Computed values

IrHf2NbO8 (space group Cmm2, No. 35) | LDA | volume of the unit cell (Z = 2) 278.0 Å³
Pt4PbP6 (space group C2/c, No. 15) | r²SCAN | volume of the unit cell 756.4 Å³ | number of formula units Z 4
PbSnO3 (lead metastannate) (space group P6322, No. 182) | r²SCAN | volume of the unit cell 348.4 Å³ | number of atoms in the cell 20
RuIr2 (space group P-3m1, No. 164) | LDA | volume of the unit cell (3 atoms) 41.12 Å³
Pt9CuSn2 (space group P4/mmm, No. 123) | r²SCAN | volume of the unit cell 188.2 Å³ | number of formula units Z 1 | volume per atom 15.68 Å³
MgYAu2 (space group Amm2, No. 38) | HSE06 | volume of the unit cell 175.7 Å³ | number of formula units Z 2
barite-type strontium sulfate | MACE-MPA-0 (a learned potential that was trained on PBE), at its own relaxed structure and not DFT's | volume of the unit cell 323.0 Å³ | number of atoms in the cell 24
Sr24Hf3SiO32 (space group Pm-3m, No. 221) | r²SCAN | volume of the unit cell 1025 Å³ | number of formula units Z 1
V6O13 (space group C2/m) | optB88-vdW | volume of the unit cell (Z = 2) 437.8 Å³
OsAl15Bi8As8 (space group C2, No. 5) | r2SCAN+rVV10 | volume of the unit cell 1711 Å³ | number of formula units Z 2
Sr2GeI2 (space group P21/m, No. 11) | r2SCAN+rVV10 | volume of the unit cell 362.3 Å³ | number of formula units Z 2
Pt8Te7 (space group R3m, No. 160) | r2SCAN+rVV10 | volume of the unit cell (hexagonal axes) 1072 Å³ | number of formula units Z 3 | volume per atom 23.83 Å³
ordered ScTe0.5S0.5 (space group R-3m, No. 166) | PBEsol | volume of the unit cell (hexagonal axes) 245.6 Å³ | number of atoms in the cell 12 | volume per atom 20.46 Å³
Pt2SSe3 (space group P2/m, No. 10) | PBE+D3(BJ) | volume of the unit cell 230.7 Å³ | number of formula units Z 2
NaLiCaMo6Se8 (space group P1, No. 1) | r²SCAN | volume of the unit cell (Z = 1) 362.3 Å³
ordered CdS0.4Se0.6 (space group I4/mmm, No. 139) | PET-MAD-S 1.6 (machine-learned potential) | volume of the unit cell 436.9 Å³ | number of atoms in the cell 20